Calculated properties

PtS (platinum(II) sulfide) (P4_2/mmc) was studied in DFT-r2SCAN, where its net magnetization equals 0.0 μB/atom.

KIF6 (potassium hexafluoroiodate) (R-3) was studied in r2SCAN+rVV10, where its crystal density equals 3.91 g/cc, its formation energy ΔE_cp relative to the most competing phases equals 20 meV per atom and its cohesive energy equals 3.03 eV per atom.

Within DFT-PBEsol, InBN2 (P-4m2) is found to have an elastic Debye temperature θ_D of 650.8 K.

Within DFT-PBEsol, AgScO2 (P6_3/mmc) (using the AgGaO2 cell parameters) is found to have a directional harmonic mean hole mass ⟨1/m_h*⟩⁻¹ of 0.755 m₀.

Within DFT-r2SCAN, Cs34Sr7S24 (P1) is found to have a V/N of 42 A^3/atom.

Within DFT-PBEsol, a neutral indium self-interstitial in rock-salt indium monotelluride (supercell of 32 atoms) is found to have a density of states N(E) averaged over approximately E_F ± 0.4 eV of 0.443 states/eV per atom.

Ca3MgN (P21/m) was studied in DFT-r2SCAN, where its crystal density equals 2.02 g/cc, its formation energy ΔE_cp relative to the most competing phases equals 60 meV per atom, its cohesive energy equals 3.08 eV per atom and its DOS(E_F) equals 0.43 per eV per atom.

Li2Mn3Sb2O12 (R-3) was studied in DFT-r2SCAN, where its V/N equals 12 A^3/atom.

Within RPBE against the same mixture, Ca2MgCd (P4/mmm) (compare: mixture) is found to have an E_RPBE(compound) − E_RPBE(competing-phase mixture) of 16 meV per atom.

Within DFT-PBEsol, B3N2As (I-4m2) (+0.8% isotropic strain within the (001) plane) is found to have a transverse wave speed c_T in a polycrystalline solid of 6.903 km s⁻¹ and an elastic Debye temperature θ_D of 1120 K.

Cd2HgSeTe2 (I-4m2) was studied in PET-OMat-S (machine-learned potential), where its lowest zone-center optical phonon frequency (negative if imaginary) equals 27.08 cm^-1.

BiFeO3 (bismuth ferrite) (Cm) was studied in DFT-r2SCAN, where its crystal density equals 7.69 g/cc and its cohesive energy equals 4.58 eV per atom. In experiments on BiFeO3 (rhombohedral R3c), the density is 8.33 g/cm³ (powder, X-ray density, XRD Rietveld).